[DFT (r2SCAN)] ordered K₀.₅Li₀.₅BeP in C2/m: frequency of the highest optical mode at Γ in the computed cell = 651.4 cm-1
[PBEsol+D3(BJ)-ATM] Rb2SeCl4IBr in I4mm: frequency of the highest optical mode at Γ in the computed cell = 270.4 cm-1
[r2SCAN+rVV10] Sn₂SO₂ in Cm: frequency of the highest optical mode at Γ in the computed cell = 631.0 cm-1
[DFT (PBEsol)] SnZrO₄ in I4₁/a: frequency of the highest optical mode at Γ in the computed cell = 701.4 cm-1
[DFT (r2SCAN)] LaSeF (lanthanum fluoroselenide) in P6̄m2: frequency of the highest optical mode at Γ in the computed cell = 336.5 cm-1
[r2SCAN+D3(BJ)] Nb₂ScYO₈ in P2: frequency of the highest optical mode at Γ in the computed cell = 817.0 cm-1
[hybrid DFT (HSE06)] ordered Cd₀.₂₅Hg₀.₂₅Zn₀.₅Te₀.₅Se₀.₅ in P2: frequency of the highest optical mode at Γ in the computed cell = 186.4 cm-1, mixing energy relative to CdHgZn₂Se₄ and CdHgZn₂Te₄ in the P4̄2m structure = 17.17 meV atom⁻¹
[DFT (LDA)] GaAlSeS in P3m1: frequency of the highest optical mode at Γ in the computed cell = 440.3 cm-1
[DFT (PBEsol)] InSb₂GaAlAs₅ in Cm: frequency of the highest optical mode at Γ in the computed cell = 333.6 cm-1
[SevenNet-l3i5 (machine-learned potential)] CuZrF₆ (copper(II) hexafluorozirconate) in P3̄: frequency of the highest optical mode at Γ in the computed cell = 653.4 cm-1, energy relative to the R3̄ ordering = 84.70 meV atom⁻¹
[PET-OMat-S (machine-learned potential)] GeSn2Te3 in C2/m: frequency of the highest optical mode at Γ in the computed cell = 141.2 cm-1
[DFT (r2SCAN)] Tl2AsPF8 in C2: frequency of the highest optical mode at Γ in the computed cell = 771.3 cm-1, mixing energy relative to TlAsF₄ and TlPF₄ in the C2 structure = 3.581 meV atom⁻¹
[hybrid DFT (HSE06)] PbCsSb in P3m1: frequency of the highest optical mode at Γ in the computed cell = 137.9 cm-1
[DFT (r2SCAN)] zinc-blende aluminium antimonide: frequency of the highest optical mode at Γ in the computed cell = 314.1 cm-1
[DFT (r2SCAN)] ordered In₀.₂₅Ga₀.₅Al₀.₂₅As in P4̄2m: frequency of the highest optical mode at Γ in the computed cell = 351.2 cm-1
[MACE-MPA-0 (machine-learned potential)] HfMn2Cu3 in P4/mmm: frequency of the highest optical mode at Γ in the computed cell = 218.4 cm-1
[DFT (PBEsol)] ordered CdS₀.₂Te₀.₈ in Imm2: frequency of the highest optical mode at Γ in the computed cell = 260.4 cm-1
[DFT (r2SCAN)] ordered HgS₀.₂₅Se₀.₂₅Te₀.₅ in P4̄2m: frequency of the highest optical mode at Γ in the computed cell = 219.6 cm-1
[DFT (r2SCAN)] ordered Mg₀.₇₅Zn₀.₂₅Se₀.₇₅Te₀.₂₅ in Cm: frequency of the highest optical mode at Γ in the computed cell = 313.6 cm-1, mixing energy relative to Zn₄Se₃Te and Mg₄Se₃Te in the Cm structure = 9.815 meV atom⁻¹
[PET-OMat-S (machine-learned potential)] Rh5Co in P4/mmm, at 1.5 GPa: frequency of the highest optical mode at Γ in the computed cell = 243.8 cm-1
[DFT (r2SCAN)] SnMnLi₂Se₄ in I4̄, (001)-plane biaxial strain: +1.5%: frequency of the highest optical mode at Γ in the computed cell = 341.0 cm-1, maximum local spin moment = 4.419 μ_B, strain energy per atom = 1.054 meV atom⁻¹, ⟨σ∥⟩ (tension positive) = 0.437 GPa
[DFT (PBEsol)] CuAgGeS2Te in P1: frequency of the highest optical mode at Γ in the computed cell = 375.4 cm-1, mixing energy relative to Ag₂GeS₂Te and Cu₂GeS₂Te in the Imm2 structure = -1.700 meV atom⁻¹
[DFT (PBEsol)] Cs2NaAsBr5Cl in I4mm: frequency of the highest optical mode at Γ in the computed cell = 219.4 cm-1, mixing energy relative to Cs₂NaAsBr₆ and Cs₂NaAsCl₆ in the Fm3̄m structure = 1.732 meV atom⁻¹